{"formula": "InTiF6", "sg": "P-1", "xc": "r2SCAN+U and HSE06", "highest polar longitudinal frequency [cm-1]": 664}
{"formula": "Cu2ZnSiTe3S", "sg": "Cm", "xc": "r2SCAN", "highest polar longitudinal frequency [cm-1]": 436}
{"formula": "UB4O8", "sg": "C2/c", "xc": "r2SCAN+U and HSE06", "highest polar longitudinal frequency [cm-1]": 1279}
{"formula": "Zn2P2Se6", "sg": "R-3", "xc": "r2SCAN and r2SCAN+rVV10", "highest polar longitudinal frequency [cm-1]": 450}